Simulation summary

Mg2HgS3 in Fdd2, #43, H interstitial defect; DD-RSH-CAM; transition level (1+/1-) above E_v: 2.89 eV; transition level (1+/1-) below E_c: 0.60 eV
Ag(001) on a B-terminated ScB2(11−21) (aluminium diboride structure) substrate; r²SCAN+rVV10; work of separation W_sep: 2.29 J m-2; adhesion energy W_ad (capped at twice the metal's surface energy): 2.29 J m-2; contact angle θ: 40 degrees; interfacial spacing d: 1.94 Å
LaMnSbO in P4/nmm, #129; DFT (r2SCAN); energy above the convex hull: 0.0 meV/atom; cohesive energy E_c: 5.16 eV/atom; crystal density: 6.35 g/cm3; ΔH_f (incl. SOC): -2.025 eV/atom
amorphous TiO (atomic ratio Ti:O = 33.3:66.7), C on the O site; hybrid DFT (HSE06) (remark: this method missed its lab check; a learned potential made the glass); standard deviation over sites of the vertical charge transition level above the VBM, charge +1 to +2: 0.31 eV; standard deviation over sites of the vertical charge transition level above the VBM, charge +1 to 0: 0.21 eV; standard deviation over sites of the vertical charge transition level above the VBM, charge 0 to +1: 0.33 eV; standard deviation over sites of the vertical charge transition level above the VBM, charge -2 to -1: 0.36 eV
Zr3Te4Se2 in Cm, #8; r²SCAN+rVV10; density of electronic states g(E) within roughly 0.4 eV on either side of the Fermi level: 0.215 states/eV per atom; maximum phonon frequency at Γ (simulation cell): 231.7 cm⁻¹
Ni2PdSe4 in P-1, #2; DFT (r2SCAN); elastic stiffness C24: -10.5 GPa; elastic stiffness C25: -4.7 GPa; elastic stiffness C26: -16.5 GPa; elastic stiffness C34: 0.8 GPa; elastic stiffness C35: 13.6 GPa; elastic stiffness C36: -2.0 GPa
cuprite Cu2O, complex formed by Zn on the Cu site and Cl on the O site; hybrid DFT (HSE06) (remark: Cl_O–Zn_Cu(+2) is lower with its parts further apart); E_b (energy cost of separating the pair) for Cl_O^{•} + Zn_Cu^{•} -> (Cl_O-Zn_Cu)^{••}: -0.83 eV
FrYSe4 in P4/nbm, #125; r²SCAN+rVV10 shifted to the HSE06 gap; theoretical onset energy in excess of the band gap E_g: 1.20 eV; direct optical absorption onset E_onset at 10 μm⁻¹: 2.74 eV; absorption coefficient at 589 nm from direct transitions: 0.00 per μm; ideal solar cell efficiency for a 0.5 μm thick absorber with direct absorption only: 6.0 %